Simulation summary

crystal & symmetry & theory & result \\
\hline
Rh5LaGe2 & Immm & r2SCAN & E above hull 53 meV atom⁻¹; cohesive energy (E_coh) 5.49 eV/atom; electronic density of states at the Fermi level N(E_F) 0.62 per eV per atom; Sommerfeld constant without mass enhancement 11.60 mJ/(mol K²); mass per unit volume 9.89 g/cm^3 \\
PdCoTa & Cmcm & r2SCAN & E above hull 14 meV atom⁻¹; cohesive energy (E_coh) 5.89 eV/atom; electronic density of states at the Fermi level N(E_F) 0.46 per eV per atom; Sommerfeld constant without mass enhancement 3.27 mJ/(mol K²); mass per unit volume 13.39 g/cm^3; DFT+SOC formation energy -0.295 eV/atom \\
Al2GaZnLa & I-4m2 & r2SCAN & E above hull 49 meV atom⁻¹; cohesive energy (E_coh) 3.56 eV/atom; electronic density of states at the Fermi level N(E_F) 0.22 per eV per atom; Sommerfeld constant without mass enhancement 2.60 mJ/(mol K²); mass per unit volume 5.33 g/cm^3 \\
Y6Sb3AsSe2 & C2/m & r2SCAN+rVV10 & E above hull 17 meV atom⁻¹; cohesive energy (E_coh) 5.28 eV/atom; electronic density of states at the Fermi level N(E_F) 0.28 per eV per atom; Sommerfeld constant without mass enhancement 7.9 mJ/(mol K²); mass per unit volume 5.87 g/cm^3; DFT+SOC formation energy -1.708 eV/atom \\
Sn2Ni2Zr & P4/nmm & r2SCAN & E above hull 287 meV atom⁻¹; cohesive energy (E_coh) 4.55 eV/atom; electronic density of states at the Fermi level N(E_F) 0.41 per eV per atom; Sommerfeld constant without mass enhancement 4.85 mJ/(mol K²); mass per unit volume 8.26 g/cm^3; DFT+SOC formation energy -0.248 eV/atom \\
Mg2Rh9Ir & P4/mmm & r2SCAN & E above hull 64 meV atom⁻¹; cohesive energy (E_coh) 5.10 eV/atom; electronic density of states at the Fermi level N(E_F) 1.02 per eV per atom; Sommerfeld constant without mass enhancement 28.8 mJ/(mol K²); mass per unit volume 11.46 g/cm^3; DFT+SOC formation energy -0.145 eV/atom \\
Al24Pd9Sc4 & P-1 & r2SCAN & E above hull 0.0 meV atom⁻¹; cohesive energy (E_coh) 4.48 eV/atom; electronic density of states at the Fermi level N(E_F) 0.22 per eV per atom; Sommerfeld constant without mass enhancement 19.2 mJ/(mol K²); mass per unit volume 4.88 g/cm^3 \\
Rh2FeGa & P4/mmm & r2SCAN & E above hull 40 meV atom⁻¹; cohesive energy (E_coh) 5.10 eV/atom; electronic density of states at the Fermi level N(E_F) 0.44 per eV per atom; Sommerfeld constant without mass enhancement 4.16 mJ/(mol K²); mass per unit volume 10.24 g/cm^3 \\
Zn4FeHf5 & P4/mmm & r2SCAN & E above hull 15 meV atom⁻¹; cohesive energy (E_coh) 4.46 eV/atom; electronic density of states at the Fermi level N(E_F) 0.37 per eV per atom; Sommerfeld constant without mass enhancement 8.8 mJ/(mol K²); mass per unit volume 11.6 g/cm^3; DFT+SOC formation energy -0.229 eV/atom \\
CaPdGe & Imm2 & r2SCAN & E above hull 0.0 meV atom⁻¹; cohesive energy (E_coh) 4.19 eV/atom; electronic density of states at the Fermi level N(E_F) 0.40 per eV per atom; Sommerfeld constant without mass enhancement 2.79 mJ/(mol K²); mass per unit volume 6.11 g/cm^3 \\
Ga3Pt4ZrSr2 & P-4m2 & r2SCAN & E above hull 46 meV atom⁻¹; cohesive energy (E_coh) 4.99 eV/atom; electronic density of states at the Fermi level N(E_F) 0.67 per eV per atom; Sommerfeld constant without mass enhancement 15.8 mJ/(mol K²); mass per unit volume 10.2 g/cm^3; DFT+SOC formation energy -0.923 eV/atom \\
Sn2Sc6B & Fm-3m & r2SCAN & E above hull 15 meV atom⁻¹; cohesive energy (E_coh) 4.69 eV/atom; electronic density of states at the Fermi level N(E_F) 0.61 per eV per atom; Sommerfeld constant without mass enhancement 12.87 mJ/(mol K²); mass per unit volume 4.47 g/cm^3; DFT+SOC formation energy -0.593 eV/atom \\